Calculated properties

According to r2SCAN+rVV10, Be₂MgLa₂O₆ (R3̄m) has a conventional cell volume (hexagonal axes) of 371.9 Å³ and a number of atoms in the cell of 33.

At the rev-vdW-DF2 level, Ag3Zn (Pm-3m) shows a conventional cell volume (Z = 1) of 67.15 Å³.

At the N12 level, Sn₂PdMg₂ (I4₁/amd) shows a conventional cell volume (Z = 4) of 420.3 Å³.

At the MACE-MPA-0 (machine-learned potential) level, PdCoGe₂ (P2₁) shows a conventional cell volume of 113.5 Å³, a number of atoms in the cell of 8 and a volume per atom of 14.19 Å³.

At the DFT (r2SCAN) level, ScPd15Cu4 (P4/mmm) shows a conventional cell volume (20 atoms) of 289.0 Å³.

According to DFT-PBE, wurtzite AlAs (P6₃mc) has a conventional cell volume of 94.17 Å³ and a number of formula units Z of 2.

According to DFT-PBEsol, SbTe5 (P2/m) has a conventional cell volume of 187.6 Å³, a number of formula units Z of 1 and a volume per atom of 31.27 Å³.

According to DFT-PBEsol, MnScBC (P4mm) has a conventional cell volume (Z = 2) of 85.28 Å³.

At the r2SCAN+rVV10 level, Zn3(AsO4)2·4H2O (P-1) shows a conventional cell volume (Z = 1) of 237.5 Å³ and a volume per atom of 9.500 Å³.

According to PET-MAD-S 1.6+D3(BJ) (machine-learned potential), ZrBa₆O₈ (Fm3̄m) has a conventional cell volume (Z = 4) of 1235 Å³.

According to DFT-PBEsol, Al₂AgPdTi₂ (P6̄m2) has a conventional cell volume of 93.19 Å³ and a number of formula units Z of 1.

According to PET-OMAD-S (machine-learned potential), ZrAg5Sn2 (Pmm2) (remark: doubtful: it relaxed to a cell whose proportions differ from the given one's by over 8%) has a conventional cell volume of 149.8 Å³ and a number of atoms in the cell of 8.